{"compound": "rhombohedral Ti2Pt2GeSi", "space_group": "R3m", "system": "(0001)-plane biaxial strain: -1%", "method": "HSE06", "calculated bandgap [eV]": 1.6}